- CuInSeS (space group I2<sub>1</sub>2<sub>1</sub>2<sub>1</sub>, orthorhombic): derived from DFT (r2SCAN) starting DFT (r2SCAN) gap for G0W0 0.24 eV